DFT results

r²SCAN run on Ba2GdO4 [I4/mmm, No. 139] finished: 5p orbital population per Ba atom (occupied states) = 5.9, EF-referenced center of mass of the occupied Ba 5p partial DOS = -11.25 eV, 5d orbital population per Gd atom (occupied states) = 1.5, EF-referenced center of mass of the occupied Gd 5d partial DOS = -2.47 eV, 4f orbital population per Gd atom (occupied states) = 7.0, EF-referenced center of mass of the occupied Gd 4f partial DOS = -2.44 eV
r2SCAN+rVV10 run on Na3ThPu2Se6 [C2/m, No. 12] finished: 6d orbital population per Th atom (occupied states) = 2.3, 5f orbital population per Th atom (occupied states) = 0.6, EF-referenced center of mass of the occupied Th 5f partial DOS = -3.10 eV, 6d orbital population per Pu atom (occupied states) = 1.9, 5f orbital population per Pu atom (occupied states) = 5.6, EF-referenced center of mass of the occupied Pu 5f partial DOS = -0.91 eV
r²SCAN run on Sr2PdAl7 [P-4m2, No. 115] finished: 4d orbital population per Pd atom (occupied states) = 9.4, EF-referenced center of mass of the occupied Pd 4d partial DOS = -3.27 eV, 3p orbital population per Al atom (occupied states) = 2.4, EF-referenced center of mass of the occupied Al 3p partial DOS = -2.82 eV
r²SCAN run on AcRuSiH [P4/nmm, No. 129] finished: 3p orbital population per Si atom (occupied states) = 2.7, EF-referenced center of mass of the occupied Si 3p partial DOS = -3.14 eV, 1s orbital population per H atom (occupied states) = 1.1, EF-referenced center of mass of the occupied H 1s partial DOS = -4.17 eV
r2SCAN+rVV10 run on SrSn4Se6 [P1] finished: 5s orbital population per Sn atom (occupied states) = 1.7, Sn 5s-band center vs. VBM (occupied states) = -6.11 eV, 5p orbital population per Sn atom (occupied states) = 1.9, 4p orbital population per Se atom (occupied states) = 4.6, Se 4p-band center vs. VBM (occupied states) = -2.44 eV
r²SCAN run on KBaLaF6 [P-6, No. 174] finished: 3p orbital population per K atom (occupied states) = 6.0, K 3p-band center vs. VBM (occupied states) = -9.37 eV, 5p orbital population per Ba atom (occupied states) = 5.9, Ba 5p-band center vs. VBM (occupied states) = -8.14 eV, 5d orbital population per La atom (occupied states) = 0.9, La 5d-band center vs. VBM (occupied states) = -1.71 eV
r2SCAN+U run on GaAlCrF6 [C2, No. 5] finished: 4s orbital population per Ga atom (occupied states) = 1.9, Ga 4s-band center vs. VBM (occupied states) = -2.99 eV, 4p orbital population per Ga atom (occupied states) = 0.4, Ga 4p-band center vs. VBM (occupied states) = -6.00 eV, 3p orbital population per Al atom (occupied states) = 0.5, Al 3p-band center vs. VBM (occupied states) = -7.13 eV
r²SCAN run on La3Cu4Ag2 [C2/m, No. 12] finished: 4d orbital population per Ag atom (occupied states) = 9.7, EF-referenced center of mass of the occupied Ag 4d partial DOS = -5.45 eV
r2SCAN+rVV10 run on BaSrCdSb2 [Cmc21, No. 36] finished: 5p orbital population per Ba atom (occupied states) = 6.0, Ba 5p-band center vs. VBM (occupied states) = -13.74 eV, 4d orbital population per Cd atom (occupied states) = 10, Cd 4d-band center vs. VBM (occupied states) = -8.92 eV, 5s orbital population per Sb atom (occupied states) = 1.8, Sb 5s-band center vs. VBM (occupied states) = -8.63 eV
r²SCAN run on Li3Ru2O6 [C2/m] finished: 4d orbital population per Ru atom (occupied states) = 5.8, Ru 4d-band center vs. VBM (occupied states) = -4.45 eV, 2p orbital population per O atom (occupied states) = 4.9, O 2p-band center vs. VBM (occupied states) = -4.14 eV
r²SCAN run on Sc2Ni2Zn3 [C2/m, No. 12] finished: 3d orbital population per Sc atom (occupied states) = 2.0, EF-referenced center of mass of the occupied Sc 3d partial DOS = -1.93 eV, 3d orbital population per Ni atom (occupied states) = 8.9, EF-referenced center of mass of the occupied Ni 3d partial DOS = -2.05 eV, 3d orbital population per Zn atom (occupied states) = 10, EF-referenced center of mass of the occupied Zn 3d partial DOS = -7.42 eV
r2SCAN+rVV10 run on C13H14O2S2 [P-1] finished: 3p orbital population per S atom (occupied states) = 3.8, S 3p-band center vs. VBM (occupied states) = -2.64 eV
r²SCAN run on La6Rh3Au [P21/m, No. 11] finished: 5d orbital population per Au atom (occupied states) = 9.6, EF-referenced center of mass of the occupied Au 5d partial DOS = -4.96 eV
r²SCAN run on Zr6RhSb2 [P-62m, No. 189] finished: 5p orbital population per Sb atom (occupied states) = 3.6, EF-referenced center of mass of the occupied Sb 5p partial DOS = -3.61 eV
r²SCAN run on CsZnPO4 (cesium zinc orthophosphate) [Pnma, No. 62] finished: 5p orbital population per Cs atom (occupied states) = 6.0, Cs 5p-band center vs. VBM (occupied states) = -6.40 eV, 3d orbital population per Zn atom (occupied states) = 9.9, Zn 3d-band center vs. VBM (occupied states) = -3.86 eV, 3p orbital population per P atom (occupied states) = 1.0, P 3p-band center vs. VBM (occupied states) = -4.85 eV
r²SCAN run on ZrTiPd [Amm2, No. 38] finished: 4d orbital population per Zr atom (occupied states) = 3.0, EF-referenced center of mass of the occupied Zr 4d partial DOS = -1.49 eV, 3d orbital population per Ti atom (occupied states) = 2.9, EF-referenced center of mass of the occupied Ti 3d partial DOS = -1.33 eV, 4d orbital population per Pd atom (occupied states) = 9.2, EF-referenced center of mass of the occupied Pd 4d partial DOS = -3.84 eV